Computed values

revTPSS gives BiCu4In4Sb3 (P-43m) (remark: doubtful) a DOS near EF (about ±0.4 eV) of 0.485 states/eV per atom.
HSEsol predicts that MgRhZr (P4/nmm) has a DOS near EF (about ±0.4 eV) of 0.417 states/eV per atom.
OFR2 predicts that an Au-for-Ta substitution (Au_Ta) (site 1 of 2) in 6R-S2Ta (R3m) (1 out of 8) has a DOS near EF (about ±0.4 eV) of 0.513 states/eV per atom.
optB88-vdW gives Nb5P8Ta3 (Cm) a DOS near EF (about ±0.4 eV) of 0.238 states/eV per atom.
HISS predicts that La3Rh8Sr (R3m) has a DOS near EF (about ±0.4 eV) of 0.443 states/eV per atom.
DFT (r2SCAN) predicts that an Ag-for-Ir substitution (Ag_Ir) in Ir2La2Ni (C2/m) (1 out of 12) has a DOS near EF (about ±0.4 eV) of 0.635 states/eV per atom.
DFT (r2SCAN) gives CuMn2S4 (Fd-3m) a DOS near EF (about ±0.4 eV) of 0.368 states/eV per atom, a spin polarization around the Fermi energy of 76.92 % and a largest single-site spin moment (m_max) of 3.411 μ_B.
DFT (r2SCAN) gives a neutral Au monovacancy (V_Au) (site 1 of 4) in Au7Sb3 (P-1) (30-atom supercell) a DOS near EF (about ±0.4 eV) of 0.366 states/eV per atom.
DFT (r2SCAN) predicts that a Zn-for-Ge substitution (Zn_Ge) in Fe2Ge2Yb (I4/mmm) (1 out of 10) (remark: doubtful) has a DOS near EF (about ±0.4 eV) of 2.321 states/eV per atom, a spin polarization around the Fermi energy of 3.12 % and a cell spin magnetic moment of 24.98 μ_B.
DFT (r2SCAN) gives Ga substituting for Ge in Ni5Al2Ge (C2/m) (1 in 4) a DOS near EF (about ±0.4 eV) of 0.576 states/eV per atom.
rMS-RPBEl predicts that V2MnMo (P4/mmm) has a DOS near EF (about ±0.4 eV) of 0.591 states/eV per atom.
DFT (r2SCAN) predicts that a neutral In monovacancy (V_In) (site 2 of 2) in In3Pd12Sb (P4/mmm) (32-atom supercell) has a DOS near EF (about ±0.4 eV) of 0.695 states/eV per atom.